formula  space group  system  method  remark  result
Cs2Li3NaSb2  Pm  -  r2SCAN+rVV10  -  m_e* at 2° from [101] 0.22 m₀; m_e* at 2° from [10−1] 0.26 m₀; b-axis electron effective mass 0.35 m₀
Ca3Pd2Bi3  Cmcm  -  r2SCAN meta-GGA  -  cell volume per atom 26 Å³/atom
RhSn3Y3  C2/m  -  r2SCAN meta-GGA  -  elastic modulus c11 149 GPa; elastic modulus c12 52.0 GPa; elastic modulus c13 41.8 GPa; elastic modulus c22 129 GPa; elastic modulus c23 72.6 GPa; elastic modulus c33 132 GPa
La2MoO5  P4/m  -  r2SCAN meta-GGA  -  cell volume per atom 15 Å³/atom
InIrMg2O6  R3  -  r2SCAN meta-GGA  -  Pugh's ductility index (B/G) 2.20; P-wave velocity V_P 6.35 km/s; speed of sound (transverse waves) 3.38 km/s; Debye sound velocity v_D 3.77 km/s; Debye characteristic temperature 504 K; κ_L,min 1.5 W/(m·K)
TlH2PO4  P21/c  (100) surface, ending in half a plane of H over O, from the bulk band edges  r2SCAN meta-GGA  -  surface ionisation energy 6.7 eV
Lu2Ni3Ru  R-3m  -  WC  -  cell volume per atom 15 Å³/atom
Al2GeN4Zn  I-42m  -  PET-MAD-S 1.6 (machine-learned potential)  -  formation energy per atom -1.0 eV/atom
delafossite CuGaO2  R-3m  +0.5% biaxial strain in the (10-10) plane  DFT-LDA  -  ΔE vs. the undeformed cell 0.722 meV atom⁻¹; avg. in-plane stress (+ = tension) 2.169 GPa
Ni2ScSi  P6_3/mmc  -  anisotropic Eliashberg theory in r2SCAN  -  Tc within anisotropic Migdal-Eliashberg theory at the r2SCAN level 0.0 K
Mg3O4V (241)  Cmmm  Mg3O4V-terminated, with Mg3O4V beneath  r2SCAN+U  -  surface relaxation Δz of the outer V atoms (relative to the slab center, outward positive) 0.11 Å
Al2U (100)  Fd-3m  terminated by 2 Al, with U beneath  r2SCAN meta-GGA  -  work function Φ 4.1 eV
HfSn on diamond(001)  -  -  r2SCAN with HSE06 band edges  this method failed its lab check  Schottky barrier to the conduction band 3.95 eV; Schottky barrier to the valence band 1.35 eV
MgSn4Te5  R-3m  -  r2SCAN+rVV10  without LO-TO splitting  maximum zone-center phonon frequency (no LO-TO splitting) 203 cm-1
CaPdY  C2/m  -  r2SCAN meta-GGA  -  on-site magnetic moment m_Y 0.03 Bohr magnetons
polar orthorhombic HfO2  -  P_{i} migration, q=+5  RPA+ on r2SCAN's orbitals  this method missed its lab check  migration energy along the [0 0 1] direction 1.44 eV